## ZrTaHfOx glass (Zr:Ta:Hf = 53:31:16)
r²SCAN with HSE06's shift results
remark: a learned potential made the glass
calculated Tauc bandgap E_g: 4.822 eV
n at 633 nm: 2.174